Calculated properties

r2SCAN+SOC run on orthorhombic CoRh₂Pt₅ intermetallic (Fmmm) finished: magnetocrystalline anisotropy field μ₀H_A = 12 T, magnetic hardness parameter = 3.10, upper bound on (BH)_max = 79 kJ/m³, spin magnetisation = 0.63 T